With r2SCAN+U, we obtain for CrP4O12 (C2/c) a magnetization of 0.11 T and a Fermi-level spin polarization of 100 %.
Calculations on EuLaNaF6 (P3) with r2SCAN yield a magnetization of 0.64 T.
With r2SCAN, we obtain for Co5Ni2Rh2 (P-1) a magnetization of 1.44 T and a Fermi-level spin polarization of -67 %.
Calculations on Co5Fe (P-62m) with r2SCAN yield a magnetization of 2.06 T and a Fermi-level spin polarization of -77 %.